Calculated properties

Formula & Symmetry & Method & Permittivity at 633 nm (ε1) & Permittivity at 633 nm (ε2) \\
\hline
Y6SnSe3S2 & C2/m & r2SCAN meta-GGA & -0.49 & 6.5 \\
Ca4AgIn3 intermetallic & P4/mmm, No. 123 & r2SCAN meta-GGA & -9.1 & 9.2 \\
Ca3AuZn8 & R3m & r2SCAN meta-GGA & -14 & 20 \\
Mg5In6Bi intermetallic & Immm, No. 71 & r2SCAN meta-GGA & -34 & 21 \\